Simulation summary

Calculations on cubic Re3Ga (space group Pm-3n) with r2SCAN+SOC yield a ΔHf of 0.3 eV per atom.
With r2SCANh, we obtain for tetragonal lanthanum silver oxysulfide (space group P4/nmm) a ΔHf of -2.3 eV per atom.
Calculations on CaThN2 (space group R-3m) with HSE06 yield a ΔHf of -1.5 eV per atom.
Calculations on trigonal Sc3PtAu2 (space group P-3m1) with PET-OMAD-S (machine-learned potential) yield a ΔHf of -1.0 eV per atom.
With r2SCAN+rVV10, we obtain for rhombohedral KTeO3 (space group R3) a ΔHf of -1.4 eV per atom.
Calculations on PbLaYO2 (space group C2/m) with r2SCAN+rVV10 yield a ΔHf of -2.8 eV per atom.
Calculations on tetragonal Pa3Ir (space group I-42m) (without spin polarization) with r2SCAN yield a ΔHf of -0.5 eV per atom.
Calculations on cubic Ti3Te (space group Pm-3m) with PBEsol yield a ΔHf of -0.3 eV per atom.
Calculations on TiRuPtSi2 (space group I-4m2) with PBE+SOC (remark: doubtful: it includes the strain energy of another functional's geometry) yield a ΔHf of -0.6 eV per atom.
Calculations on tetragonal CsGaO2 (space group I-42d) with r2SCAN yield a ΔHf of -2.0 eV per atom.
With r2SCAN+rVV10, we obtain for monoclinic Tl2Cu2Hf3Se8 (space group C2/m) a ΔHf of -1.1 eV per atom.
Calculations on TaRhB (space group Cmcm) with r2SCAN yield a ΔHf of -0.7 eV per atom.
Calculations on HfTe3 (space group P21/m) with PBE yield a ΔHf of -0.6 eV per atom.
Calculations on monoclinic Ba5Sb2Te5F6 (space group Cm) with rev-vdW-DF2 yield a ΔHf of -2.4 eV per atom.
With r2SCAN+rVV10, we obtain for rhombohedral NbTeI (space group R3m) a ΔHf of -0.6 eV per atom.
Calculations on orthorhombic lithium bisulfide (space group Ama2) with PBE yield a ΔHf of -0.8 eV per atom. In experiments on LiHS (phase not stated), the formation enthalpy is -60.1 kcal/mol (298 K).